Simulation summary

| Formula | Functional | Remark | Result |
|---|---|---|---|
| glassy Si0.64C0.17N0.11O0.08 (mass density 2.235 g cm⁻³) | r²SCAN+rVV10 | a learned potential made the glass | elastic modulus 123.149 GPa; average nearest-neighbor bond length 2.046 Å; formation energy per atom -0.266 eV/atom; P -5.804 GPa |
| glassy Si–C (18 at.% Si and 82 at.% C, mass density 2.842 g cm⁻³) | r²SCAN+rVV10 | a learned potential made the glass | elastic modulus 343.200 GPa; mean coordination 3.567; average nearest-neighbor bond length 1.660 Å; formation energy per atom 0.559 eV/atom; P 6.109 GPa |